First-principles data

EV93 predicts that orthorhombic CsAuTe(001) surface (Pmma, No. 51) (7.3 Å thick film) has a valence band maximum below the vacuum level of 3.0 eV.

DFT (PBEsol) predicts that the (001) surface of K2TeSe3 (P21/c) (6.3 Å film) has a valence band maximum below the vacuum level of 5.2 eV.

r2SCAN meta-GGA predicts that the (010) surface of CuCdAlTe3 (Cm) has a valence band maximum below the vacuum level of 5.1 eV.

HSE06 hybrid DFT gives rhombohedral Sr3Mn2O8(0001) surface (R-3m, No. 166) (terminated by Sr over 3 O, from the bulk band edges) a valence band maximum below the vacuum level of 4.7 eV.